DFT (r2SCAN) predicts that titanium monosulfide (P6₃/mmc) has a Ti-site Vzz of -1.27 ×10²¹ V/m², a Ti-site field-gradient asymmetry parameter of 0.00, a magnitude of CQ(Ti) of 7.60 MHz, a position of the highest-frequency peak in the titanium NQR spectrum of 1.63 MHz, a S-site Vzz of 2.54 ×10²¹ V/m² and a S-site field-gradient asymmetry parameter of 0.00. hybrid DFT (HSE06) gives MgZr₂Rh (P4mm) (+1% uniaxial strain along [110]) a lowest optical phonon frequency at Γ (imaginary shown as negative) of 125.3 1/cm. DFT (r2SCAN) gives Sc₂Pd₄GaAl (P4/mmm) a bare conduction-electron plasma energy Ep of 5.79 eV, a lowest plasmon energy of 12.89 eV, a localized surface plasmon resonance quality factor −ε1/ε2 at 633 nm of 0.84, a solar absorptance αs (opaque) of 39 %, a daylight transmission at 10 nm thickness of 55 % and a width of the hyperbolic frequency range of 0.00 eV. r2SCAN+U+rVV10 gives CeVI6 (P-31m) a valence band edge splitting ΔEv between spin channels of 0.18 eV and a conduction band edge splitting ΔEc between spin channels of 0.40 eV. DFT (r2SCAN) gives Rh3IrZn2 (P4/mmm) a compression modulus of 224 GPa. DFT (r2SCAN) predicts that Ga₃Ge (P6₃/mmc) has a width of the hyperbolic frequency range of 0.00 eV and an average interband contribution to Im(ε) in the 800–2500 nm range of 98. r2SCAN + spin-orbit coupling predicts that TiS₅ (Cmcm) (remark: The undoped crystal's own electrons and holes change the coefficient by 10 μV/K or more up to 10¹⁹ per cm³ at 300 K, up to 10¹⁹ at 600 K and up to 10²⁰ at 900 K, and the second set's often at heavier doping and lower temperature too. Those values, of which some even have their sign reversed, hang on the gap, and on giving electrons and holes the same relaxation time. r2SCAN usually makes a gap too narrow. HSE06 gives these bands a gap of 0.06 eV) has a thermopower S (undoped, c direction, 300 K) of 32 uV/K, a thermopower S (undoped, c direction, 600 K) of 52 uV/K and a thermopower S (undoped, c direction, 900 K) of 64 uV/K. DFT (r2SCAN) predicts that PbMnPtO₆ (P3̄1c) has an electron DOS effective mass of 0.63 m_0, an effective density of states for electrons at T = 300 K of 1.3e+19 cm^-3, a separation between the lowest conduction band and the next one of the same spin of 0.73 eV, an effective mass of holes of 4.2 m_0, a hole DOS mass mdh of 7.6 m_0 and a valence-band effective DOS at 300 K of 5.3e+20 cm^-3.